{"compound": "pseudowollastonite (CaSiO3)", "space_group": "C2/c", "method": "HSE06", "calculated band gap [eV]": 6.5}
{"compound": "Cr₂Se₃", "space_group": "P1̄", "method": "r2SCAN", "nearest neighbours (Cr–Se) [Å]": 2.45}